formula & space group & system & functional & result \\
\hline
cubic CaCu3Sn4O12 & Im-3 & - & r2SCAN+U & four-phonon contribution to the total scattering rate of heat-carrying phonons at 300 K (BTE, r2SCAN+U) 17.9 % \\
α-CoV2O6 & C2/m & temperature: 300 & r2SCAN+U & four-phonon contribution to the total scattering rate of heat-carrying phonons at 300 K (BTE, r2SCAN+U) 9.2 %; phonon mean free path at 50% cumulative lattice thermal conductivity at 300 K (BTE, r2SCAN+U) 7.9 nm \\